DFT results

We ran rSCAN on SnGeTe2 (P4/mmm) and found that its cell volume (4 atoms) is 117.9 Å³.
We ran r2SCAN meta-GGA on Tl3Mn2CrS6 (C2/m, #12) and found that its unit cell volume (Z = 2) is 502.6 Å³.
When YMgO(BO3) (Pnma, #62) is calculated with r2SCAN meta-GGA, the volume of the unit cell is 321.2 Å³ and the number of atoms in the cell is 28.
When C8H20Cl5Hg2N (P-1, #2) is calculated with r2SCAN+rVV10, the unit-cell volume (Z = 2) is 801.4 Å³.
We ran r2SCAN+U on CrSnOsO6 (P42nm, #102) and found that its unit cell volume (18 atoms) is 196.9 Å³.
We ran r2SCAN meta-GGA on Ca8RuIn2 (C2/m, #12) and found that its unit cell volume (22 atoms) is 686.2 Å³.
When AgCuO2 (Pmmm, #47) is calculated with MACE-MPA-0 (machine-learned potential), the unit cell volume is 53.13 Å³, the number of formula units Z is 1 and the volume per atom is 13.28 Å³.
We ran r2SCAN+rVV10 on BeGa2GeAs4 (I-4) and found that its volume of the unit cell (Z = 2) is 336.0 Å³.